Simulation summary

Cu3IrCd8 (#221)
functional: r²SCAN
cell volume: 244.3 Å³
number of formula units Z: 1